Calculated properties

Ba2Pd3Au [R-3m] by DFT (r2SCAN) -> energy above the ground-state hull 40 meV per atom, cohesive energy (E_coh) 3.95 eV atom⁻¹, density of states at the Fermi level 0.57 per eV per atom, bare electronic specific heat coefficient γ 8.04 mJ/(mol K²), density 9.84 g/cm3, formation energy per atom including spin-orbit coupling -0.652 eV atom⁻¹
MgAl11 [P6/mmm] by DFT (r2SCAN) -> energy above the ground-state hull 80 meV per atom, cohesive energy (E_coh) 3.36 eV atom⁻¹, density of states at the Fermi level 0.40 per eV per atom, bare electronic specific heat coefficient γ 11.3 mJ/(mol K²), density 2.64 g/cm3
LaPd4In3 [R-3m] by DFT (r2SCAN) -> energy above the ground-state hull 64 meV per atom, cohesive energy (E_coh) 4.12 eV atom⁻¹, density of states at the Fermi level 0.47 per eV per atom, bare electronic specific heat coefficient γ 8.88 mJ/(mol K²), density 9.36 g/cm3
Mg₈Rh₄B [Fd3̄m] by DFT (r2SCAN) -> energy above the ground-state hull 0.0 meV per atom, cohesive energy (E_coh) 3.65 eV atom⁻¹, density of states at the Fermi level 0.41 per eV per atom, bare electronic specific heat coefficient γ 12.5 mJ/(mol K²), density 4.57 g/cm3
TiMoN₂ [P6₃/mmc] by r²SCAN, harmonic -> upper-to-lower edge frequency ratio of the lowest phonon band gap (r2SCAN, 1 if no gap) 1.21, zero-point energy (r2SCAN) 59.6 meV per atom, r2SCAN phonon entropy Sph(298 K) 83.2 J/(mol K)
hafnium nitride (HfN) [P6₃/mmc] by DFT (r2SCAN) -> energy above the ground-state hull 0.0 meV per atom, cohesive energy (E_coh) 7.49 eV atom⁻¹, density of states at the Fermi level 0.10 per eV per atom, bare electronic specific heat coefficient γ 0.46 mJ/(mol K²), density 13.75 g/cm3, formation energy per atom including spin-orbit coupling -1.913 eV atom⁻¹ [expt.: HfN (B1, Fm-3m): Sommerfeld coefficient 2.72 mJ/(mol K²) (low-temperature specific heat); HfN (Fm-3m): density 13.8 g/cm³, formation enthalpy -369.3 kJ/mol (298 K); HfN (NaCl type, Fm-3m): cohesive energy 8.03 eV per atom]
ErNi₉In₂ [P4/mbm] by DFT (r2SCAN) -> energy above the ground-state hull 17 meV per atom, density of states at the Fermi level 0.77 per eV per atom, bare electronic specific heat coefficient γ 21.8 mJ/(mol K²), density 9.64 g/cm3, net magnetic moment excluding 4f moments 0.00 μB per formula unit
ZnCo2SbO6 [P1] by r²SCAN+U -> S_vib at 50 K 9 J/(mol K), S_vib at 100 K 41 J/(mol K), S_vib at 200 K 118 J/(mol K), S_vib at 298 K 187 J/(mol K), S_vib at 600 K 337 J/(mol K), S_vib at 1000 K 459 J/(mol K)
Co₂Ni₄CuPt₃ [C2] by PBEsol+DMFT -> γ 171.4 mJ/(mol K²)
BaAsSe₃ [P2₁/c] by r²SCAN+rVV10 -> S_vib at 50 K 38.5 J/(mol K), S_vib at 100 K 91.0 J/(mol K), S_vib at 200 K 162.5 J/(mol K), S_vib at 298 K 209.0 J/(mol K), S_vib at 600 K 294.0 J/(mol K), S_vib at 1000 K 357.5 J/(mol K)
SrAgScSe₃ [P2₁/m] by DFT (r2SCAN) -> molar heat capacity at constant volume at 50 K 60.6 J/(mol K), molar heat capacity at constant volume at 100 K 111.0 J/(mol K), molar heat capacity at constant volume at 200 K 138.0 J/(mol K), molar heat capacity at constant volume at 298 K 144.0 J/(mol K), molar heat capacity at constant volume at 600 K 148.2 J/(mol K), molar heat capacity at constant volume at 1000 K 149.4 J/(mol K)
LaPtCu₄ [P6̄m2] by DFT (r2SCAN) -> energy above the ground-state hull 46 meV per atom, cohesive energy (E_coh) 4.58 eV atom⁻¹, density of states at the Fermi level 0.43 per eV per atom, bare electronic specific heat coefficient γ 6.06 mJ/(mol K²), density 10.04 g/cm3, formation energy per atom including spin-orbit coupling -0.372 eV atom⁻¹
Ruddlesden-Popper Sr₃Mn₂O₇ by r²SCAN+U -> molar heat capacity at constant volume at 50 K 30 J/(mol K), molar heat capacity at constant volume at 100 K 101 J/(mol K), molar heat capacity at constant volume at 200 K 197 J/(mol K), molar heat capacity at constant volume at 298 K 241 J/(mol K), molar heat capacity at constant volume at 600 K 282 J/(mol K), molar heat capacity at constant volume at 1000 K 293 J/(mol K)
Pt4Sn [I4/m] by DFT (r2SCAN) -> energy above the ground-state hull 88 meV per atom, cohesive energy (E_coh) 5.42 eV atom⁻¹, density of states at the Fermi level 0.63 per eV per atom, bare electronic specific heat coefficient γ 7.45 mJ/(mol K²), density 18.47 g/cm3, formation energy per atom including spin-orbit coupling -0.195 eV atom⁻¹
MgPt₃In₅ [C2/c] by DFT (r2SCAN) -> energy above the ground-state hull 0.0 meV per atom, cohesive energy (E_coh) 4.06 eV atom⁻¹, density of states at the Fermi level 0.42 per eV per atom, bare electronic specific heat coefficient γ 9.00 mJ/(mol K²), density 10.09 g/cm3, formation energy per atom including spin-orbit coupling -0.621 eV atom⁻¹
SrTm2O4 [Pnma] by DFT (r2SCAN) -> molar heat capacity at constant volume at 50 K 28.0 J/(mol K), molar heat capacity at constant volume at 100 K 69.3 J/(mol K), molar heat capacity at constant volume at 200 K 121.8 J/(mol K), molar heat capacity at constant volume at 298 K 145.6 J/(mol K), molar heat capacity at constant volume at 600 K 165.9 J/(mol K), molar heat capacity at constant volume at 1000 K 171.5 J/(mol K)